Computed values

compound & space group & case & functional & remark & result \\
\hline
Ni3Se2Te2V & Cmm2 & (310)-oriented surface, top layer Ni (out of Ni2V), then Se (out of TeSe), Te (out of TeSe) and Ni2V & r2SCAN meta-GGA & - & work function 4.93 eV \\
orthorhombic Ge3Ru2 & - & at 600 K & r2SCAN meta-GGA & - & cubic forces at classical thermal displacements percent of harmonic 19; four phonon percent of heat carrying phonons scattering 12; tunnelling percent of conductivity 41 \\
CsF6LiZn & P312 & +3% shear strain between [11-20] and [1-100] & PET-OMat-S (machine-learned potential) & - & lowest optical phonon at the zone centre (negative if imaginary) 39.85 cm⁻¹ \\
BCo2GeLa & I4mm & - & r2SCAN meta-GGA & - & absorption of a small sphere in water (400 to 700 nm) 15 μm²/μm³; absorption of a small sphere in water (700 to 1350 nm) 6.1 μm²/μm³ \\
RbTlBr2 & P4/mmm & - & r2SCAN shifted to the HSE06 gap + SOC & - & calculated onset above band gap 0.80 eV; onset of direct absorption at 10 per μm 3.74 eV; direct absorption at 589 nm 0.00 per μm; efficiency of an ideal solar cell 0.5 μm thick by direct absorption 2.5 % \\
La2AuSi & Pmmm & - & PBEsol+D3 & - & volume 24.3 Å³ per atom \\
Hf6CoRu5 & Immm & - & r2SCAN meta-GGA & - & electrons per atom (filled shells, Hf 5d) 2.9; band centre from the Fermi level (filled shells, Hf 5d) -2.89 eV; electrons per atom (filled shells, Co 3d) 7.8; band centre from the Fermi level (filled shells, Co 3d) -2.34 eV; electrons per atom (filled shells, Ru 4d) 7.4; band centre from the Fermi level (filled shells, Ru 4d) -2.80 eV \\
Co7W & Fm-3m & - & r2SCAN meta-GGA & metallic, and in good metals electrons carry most of the heat & bulk over shear modulus 2.69; transverse sound speed 2.82 km/s; mean sound speed 3.16 km/s; Debye temperature 421 K; minimum lattice thermal conductivity 1.3 W/(m K) \\
Er0.7Hf0.3O1.65/3C-SiC & - & - & r2SCAN with hybrid band edges & a learned potential made the glass; this method failed its lab check; 4f levels left out & electron barrier 2.883 eV; hole barrier 0.918 eV \\
AmCNa2O7P & P2_1/m & - & r2SCAN meta-GGA & - & electron density of states mass 8.3 m_e; effective density of conduction states at 300 K 6e+20 per cm³; distance to the next conduction band of its spin 0.00 eV; distance to the conduction bottom of the other spin 2.30 eV; hole mass 5.5 m_e; hole density of states mass 4.9 m_e \\
Rb2Tl2Te2S & C2/m & - & r2SCAN+rVV10 & - & mean Bader charge (Rb) 0.81 e; mean Bader charge (Tl) 0.44 e; mean Bader charge (Te) -0.77 e; mean Bader charge (S) -0.97 e \\
Bi(SeO3)Cl & P212121 & - & r2SCAN meta-GGA & - & largest shear thickness coupling k2 2.8 %; largest clamped film e31f 0.29 C/m²; largest harvesting figure 0.77 GPa \\